Rb2Mn3O4 [C2/c, No. 15] | r²SCAN+U | compression modulus: 52 GPa